Simulation summary

Crystal & Symmetry & Theory & Remark & Total spin moment [μB/formula unit] \\
\hline
Nb$_{6}$RuZn & P4/mmm & r²SCAN & - & 0.00 \\
La2Zn2SbAsO2 & Pmma & HSE & - & 0.00 \\
Sc$_{2}$GaB$_{2}$ & P$\bar{6}$m2 & r²SCAN & - & 0.00 \\
La$_{2}$GeI$_{2}$ & P$\bar{3}$m1 & HSE06+D3 & - & 0.00 \\
Nb$_{5}$Ge$_{4}$ & Pnma & r²SCAN & - & 0.00 \\
Mn2PtNi5 & Cmmm & GGA-PBEsol & another spin order may be lower & 9.23 \\
Mg$_{32}$SnSi$_{15}$ & Im$\bar{3}$m & r2SCANh & - & 0.00 \\
CsMnAs$_{3}$O$_{9}$ & R3 & r²SCAN & - & 0.00 \\
Y$_{2}$VFeO$_{2}$Se$_{4}$ & C2/m & HSE & another spin order may be lower & 3.00 \\
In$_{2}$Se$_{5}$ & C2 & rev-vdW-DF2 & - & 0.00 \\
TaVAl6 & Cmmm & r²SCAN & - & 0.00 \\
Ca$_{2}$Si$_{3}$ & Cmcm & r²SCAN & - & 0.00 \\
TlTiWO$_{5}$F & Ima2 & r²SCAN & - & 0.00 \\
antiperovskite La3InN & Pm-3m & GGA-PBEsol & - & 0.00 \\
Cu$_{16}$Zn$_{8}$Sn$_{7}$TaPTe$_{7}$Se$_{24}$ & Cm & HSEsol & - & 0.00 \\
Cd$_{5}$Te$_{4}$S & R3m & r2SCAN+rVV10 & - & 0.00 \\